Crystal & Symmetry & Functional & Result \\
\hline
He & Fm-3m, no. 225 & PET-OMat-S+D3(BJ) (machine-learned potential) & unit-cell volume (4 atoms) 44.23 Å³ \\
Cd2Zn2SSe3 & Pm, no. 6 & MACE-MPA-0 (machine-learned potential) & unit cell volume 207.5 Å³; number of formula units Z 1 \\
Ga4AlAs3Sb2 & Cm, no. 8 & DFT-LDA & unit cell volume 491.8 Å³; number of formula units Z 2 \\
InGaO2 & P63/mmc & r²SCAN+D3(BJ) & volume of the unit cell 100.1 Å³; number of formula units Z 2 \\
MgHgZn3Se5 & Imm2, no. 44 & WC & cell volume V 486.5 Å³; number of formula units Z 2 \\
tetragonal CsAuBr3 perovskite & I4/mmm, no. 139 & GGA-PBEsol & unit cell volume 658.1 Å³; number of atoms in the cell 20 \\
NbO2 & Fm-3m & GGA-PBEsol & cell volume V (12 atoms) 123.9 Å³ \\
BaFI & F-43m, no. 216 & PET-MAD-S 1.6 (machine-learned potential) & conventional cell volume (12 atoms) 436.3 Å³ \\
Nb2TaMo & Pmmm & PET-OMAD-S (machine-learned potential) & volume of the unit cell (4 atoms) 67.62 Å³ \\
MgCdSi2Sb2P2 & C2, no. 5 & r²SCAN+rVV10 & cell volume V (16 atoms) 400.1 Å³ \\
KTlO2 & R-3m, no. 166 & r²SCAN & unit cell volume (hexagonal axes) 188.5 Å³; number of atoms in the cell 12 \\
Pb4HgS2Se3 & R3m, no. 160 & r²SCAN+rVV10 & volume of the unit cell (hexagonal axes) 1029 Å³; number of formula units Z 3 \\
CO2 & P21/c, no. 14 & GGA-PBEsol & unit cell volume (Z = 16) 356.2 Å³ \\
tetragonal SrC2 & - & PBE0 & volume of the conventional unit cell 114.5 Å³; number of atoms in the cell 6; volume per atom 19.08 Å³ \\
Sr2Bi2O7 & Imma, no. 74 & HSE & cell volume V 659.6 Å³; number of atoms in the cell 44 \\
Li6Mn4O7 & R3, no. 146 & r²SCAN & unit-cell volume (hexagonal axes) 533.5 Å³; number of atoms in the cell 51; volume per atom 10.46 Å³ \\
BaIBr & Pnma, no. 62 & GGA-PBEsol & volume of the conventional unit cell (Z = 4) 428.6 Å³ \\
LaOsSi3 & I4mm, no. 107 & optB88-vdW & volume of the conventional unit cell (Z = 2) 188.3 Å³; volume per atom 18.83 Å³ \\
K6NbP4 & P63mc & r²SCAN+rVV10 & volume of the unit cell (Z = 2) 705.5 Å³; volume per atom 32.07 Å³ \\
In2AgCu & P-6m2, no. 187 & DFT-LDA & cell volume V 71.70 Å³; number of formula units Z 1 \\
Li4WO5 & Cc, no. 9 & r²SCAN+U & conventional cell volume 349.6 Å³; number of formula units Z 4; volume per atom 8.740 Å³ \\
Mg3BN3 & P63/mmc & WC & volume of the conventional unit cell (Z = 2) 176.9 Å³; volume per atom 12.64 Å³ \\
BiCu4Ti2TaO12 & P1, no. 1 & r²SCAN+U & cell volume (Z = 1) 215.0 Å³; volume per atom 10.75 Å³ \\
MgCu2WN4 & I-42m, no. 121 & r²SCAN & cell volume (16 atoms) 191.8 Å³; volume per atom 11.98 Å³ \\